* Ba2MnO4 [I4/mmm]: r2SCAN+U closest Mn–O contact distance 1.92 angstrom, closest Ba–O contact distance 2.74 angstrom
* orthorhombic RbCuPuTe3 [Cmcm]: r2SCAN+rVV10 closest Cu–Te contact distance 2.60 angstrom, closest Pu–Te contact distance 3.02 angstrom, closest Rb–Te contact distance 3.61 angstrom
* orthorhombic Y6Ag5Au [Cmmm]: DFT-r2SCAN closest Y–Ag contact distance 3.09 angstrom, closest Y–Au contact distance 3.11 angstrom
* tetragonal NbPd9Zn2 [P4/mmm]: DFT-r2SCAN closest Pd–Zn contact distance 2.69 angstrom, closest Nb–Pd contact distance 2.74 angstrom, nearest-neighbour spacing d(Pd–Pd) 2.74 angstrom